* BaAgGa2 (R-3m, No. 166): r²SCAN distance to the convex hull 85 meV per atom, cohesive energy per atom 3.00 eV/atom, electronic density of states at the Fermi level N(EF) 0.67 per eV per atom, band-structure Sommerfeld coefficient γ_band 6.28 mJ/(mol K²), crystallographic density Dx 6.11 g/cm3
* SrGaTaO5 (C2/c, No. 15): r²SCAN S_vib at 50 K 14.4 J/(mol K), S_vib at 100 K 46.4 J/(mol K), S_vib at 200 K 113.6 J/(mol K), S_vib at 298 K 168.8 J/(mol K), S_vib at 600 K 288.8 J/(mol K), S_vib at 1000 K 385.6 J/(mol K)
* SrNiOsP2 (I-4m2, No. 119): r²SCAN distance to the convex hull 19 meV per atom, cohesive energy per atom 5.07 eV/atom, electronic density of states at the Fermi level N(EF) 0.58 per eV per atom, band-structure Sommerfeld coefficient γ_band 6.80 mJ/(mol K²), crystallographic density Dx 7.46 g/cm3, E_form (SOC) -0.792 eV/atom
* Sr2RhPt3As4 (P-4m2, No. 115): r²SCAN distance to the convex hull 89 meV per atom, cohesive energy per atom 4.60 eV/atom, electronic density of states at the Fermi level N(EF) 0.59 per eV per atom, band-structure Sommerfeld coefficient γ_band 14.0 mJ/(mol K²), crystallographic density Dx 9.78 g/cm3, E_form (SOC) -0.828 eV/atom
* MnGa4O8 (C2/m): r2SCAN+U S_vib at 50 K 8 J/(mol K), S_vib at 100 K 42 J/(mol K), S_vib at 200 K 130 J/(mol K), S_vib at 298 K 213 J/(mol K), S_vib at 600 K 400 J/(mol K), S_vib at 1000 K 558 J/(mol K)
* SrMn4O8 (R-3m, No. 166): r2SCAN+U distance to the convex hull 74 meV per atom, electronic density of states at the Fermi level N(EF) 0.34 per eV per atom, band-structure Sommerfeld coefficient γ_band 10.4 mJ/(mol K²), crystallographic density Dx 4.06 g/cm3
* Ta5Mo (Cmmm): PBEsol+DMFT electronic specific heat coefficient Cel/T 15.840 mJ/(mol K²)
* Zr3GeC (Cmcm, No. 63): r²SCAN distance to the convex hull 0.0 meV per atom, cohesive energy per atom 6.62 eV/atom, electronic density of states at the Fermi level N(EF) 0.49 per eV per atom, band-structure Sommerfeld coefficient γ_band 5.80 mJ/(mol K²), crystallographic density Dx 6.79 g/cm3
* YBiO3 (Pnma, No. 62): r²SCAN heat capacity at constant volume (50 K) 24.0 J/(mol K), heat capacity at constant volume (100 K) 53.5 J/(mol K), heat capacity at constant volume (200 K) 90.0 J/(mol K), heat capacity at constant volume (298 K) 105.5 J/(mol K), heat capacity at constant volume (600 K) 119.5 J/(mol K), heat capacity at constant volume (1000 K) 122.5 J/(mol K)
* Ti0.92Hf0.08O2 glass: r2SCAN+rVV10 (remark: a learned potential made the glass) S_vib at room temperature 2.07 k_B per atom, phonon zero-point energy 74.4 meV per atom
* Pt2CuAl (P4/mmm, No. 123): r²SCAN lowest q = 0 optical phonon frequency ν_opt (minus sign if imaginary) 97.42 cm-1, mean linear thermal expansivity at room temperature 9.955 ppm/K, Grüneisen coefficient at a temperature of 300 K 2.308, Cp at room temperature 96.20 J/(mol K), entropy at 298.15 K 136.88 J/(mol K)
* CuAuGe (I-4m2, No. 119): PET-MAD, harmonic, at constant volume, on a structure that the potential relaxed and DFT didn't harmonic phonon heat capacity at 298 K calculated with a machine-learned potential 71.7 J/(mol K)
* CoTi2S4 (C2/m, No. 12): PBEsol+DMFT electronic specific heat coefficient Cel/T 18.599 mJ/(mol K²)
* BaAuF6 (P-1, No. 2): r²SCAN S_vib at 50 K 27.2 J/(mol K), S_vib at 100 K 78.4 J/(mol K), S_vib at 200 K 165.6 J/(mol K), S_vib at 298 K 231.2 J/(mol K), S_vib at 600 K 360.0 J/(mol K), S_vib at 1000 K 459.2 J/(mol K)
* Ca6AgGa5 (Cmmm, No. 65): r²SCAN distance to the convex hull 50 meV per atom, cohesive energy per atom 2.91 eV/atom, electronic density of states at the Fermi level N(EF) 0.53 per eV per atom, band-structure Sommerfeld coefficient γ_band 14.9 mJ/(mol K²), crystallographic density Dx 3.95 g/cm3
* CsHBrCl (Ima2, No. 46): r2SCAN+rVV10 heat capacity at constant volume (50 K) 50.4 J/(mol K), heat capacity at constant volume (100 K) 65.2 J/(mol K), heat capacity at constant volume (200 K) 74.8 J/(mol K), heat capacity at constant volume (298 K) 80.8 J/(mol K), heat capacity at constant volume (600 K) 91.6 J/(mol K), heat capacity at constant volume (1000 K) 96.0 J/(mol K)